DFT results

According to r2SCAN+rVV10, C6H9KO8 (P21) has a bulk over shear modulus of 3.07, a longitudinal sound speed of 4.84 km/s, a transverse sound speed of 2.31 km/s, a mean sound speed of 2.60 km/s, a Debye temperature of 375 K and a minimum lattice thermal conductivity of 1.2 W/(m K).
According to DFT-r2SCAN, ThPaSbN2 (I4mm, tetragonal) has an energy above hull of 0.0 meV/atom, a cohesive energy of 6.71 eV/atom, a density of 10.04 g/cm³ and a formation energy with spin-orbit coupling of -1.836 eV/atom.